With r2SCAN+U+rVV10, we obtain for FrMoCl6 (C2/c) an on-site magnetic moment m_Mo of 0.77 Bohr magnetons.
With r2SCAN+U, we obtain for Cr1 Mg30 O32 Ti1 (P4/mmm, #123) an on-site magnetic moment m_Cr of 3.17 Bohr magnetons and an on-site magnetic moment m_Ti of -1.35 Bohr magnetons.
With r2SCAN+rVV10, we obtain for Cs3 Pa1 Pu2 S6 (C2/m, #12) an on-site magnetic moment m_Pa of 1.00 Bohr magnetons and an on-site magnetic moment m_Pu of 4.98 Bohr magnetons.
With r2SCAN+rVV10, we obtain for Cs2 K1 O2 Pt1 (Pnnm, #58) an on-site magnetic moment m_Pt of 0.41 Bohr magnetons and an on-site magnetic moment m_O of 0.20 Bohr magnetons.
With r2SCAN, we obtain for Au4 Cu3 Mn1 (Pmma, #51) an on-site magnetic moment m_Mn of 4.15 Bohr magnetons.
Calculations on Fe1 Sc1 V1 (Imma, #74) with r2SCAN yield an on-site magnetic moment m_Sc of 0.36 Bohr magnetons, an on-site magnetic moment m_V of 1.38 Bohr magnetons and an on-site magnetic moment m_Fe of -2.39 Bohr magnetons.
Calculations on Ge6 Ni7 Zr4 (Im-3m, #229) with r2SCAN yield an on-site magnetic moment m_Zr of 0.14 Bohr magnetons.
With r2SCAN, we obtain for La2 Li1 O6 Pd1 (P21/c, #14) an on-site magnetic moment m_Pd of 0.27 Bohr magnetons.
Calculations on Ag2 Au1 Ba3 Sr3 (P-62m, #189) with r2SCAN yield an on-site magnetic moment m_Ba of 0.07 Bohr magnetons, an on-site magnetic moment m_Sr of 0.04 Bohr magnetons and an on-site magnetic moment m_Ag of 0.03 Bohr magnetons.
Calculations on Co3 S8 (R-3, #148) with r2SCAN yield an on-site magnetic moment m_Co of 0.46 Bohr magnetons.
With r2SCAN+U, we obtain for Ba2CoNpO6 (Fm-3m) an on-site magnetic moment m_Co of 2.56 Bohr magnetons, an on-site magnetic moment m_Np of 1.20 Bohr magnetons and an on-site magnetic moment m_O of -0.03 Bohr magnetons.
Calculations on Ag2MnCl6 (R-3) with r2SCAN+U+rVV10 yield an on-site magnetic moment m_Ag of -0.04 Bohr magnetons, an on-site magnetic moment m_Mn of 3.28 Bohr magnetons and an on-site magnetic moment m_Cl of -0.06 Bohr magnetons.
Calculations on EuNiO3 (Pnma) with r2SCAN+U yield an on-site magnetic moment m_Eu of 6.01 Bohr magnetons and an on-site magnetic moment m_Ni of 1.16 Bohr magnetons.
With r2SCAN, we obtain for O10 Pu4 U1 (I4/m, #87) an on-site magnetic moment m_U of 1.24 Bohr magnetons and an on-site magnetic moment m_Pu of 3.79 Bohr magnetons.
With r2SCAN, we obtain for Cu3 Te8 V4 (R3m, #160) an on-site magnetic moment m_Cu of -0.07 Bohr magnetons.
Calculations on Al1 Ce3 S7 Ti1 (P63, #173) with r2SCAN yield an on-site magnetic moment m_Ce of 1.06 Bohr magnetons and an on-site magnetic moment m_Ti of 1.16 Bohr magnetons.
With r2SCAN, we obtain for Ba4 In1 Rh1 (C2/c, #15) an on-site magnetic moment m_In of -0.15 Bohr magnetons.
With r2SCAN, we obtain for ScNpMoO6 (P42nm) an on-site magnetic moment m_Np of 2.57 Bohr magnetons and an on-site magnetic moment m_Mo of 0.54 Bohr magnetons.
With r2SCAN, we obtain for F7 Rb3 Zn1 (P4/mbm, #127) an on-site magnetic moment m_Zn of 0.42 Bohr magnetons.
With r2SCAN+rVV10, we obtain for Cs3Ta2Ni3S8 (C2) an on-site magnetic moment m_Ta of -0.04 Bohr magnetons.
With r2SCAN, we obtain for Co9 Sc1 Ta2 (R-3m, #166) an on-site magnetic moment m_Sc of -0.32 Bohr magnetons.